We ran r2SCAN+rVV10 on CaF<sub>2</sub>(110) [Fm-3m] grown on Mo(110) [Im-3m] (remark: an idealized interface; this method failed its lab check) and found that its relaxed-ion inverse interface capacitance is -2.3 m²/F and its ΔEOT in the static (relaxed-ion) limit is -0.8 Å.
When La<sub>2</sub>Hf<sub>2</sub>O<sub>7</sub>(110) [Fd-3m] grown on Au(111) [Fm-3m] is calculated with r2SCAN+rVV10 (remark: an idealized interface; this method failed its lab check), the relaxed-ion inverse interface capacitance is 3.8 m²/F and the ΔEOT in the static (relaxed-ion) limit is 1.3 Å.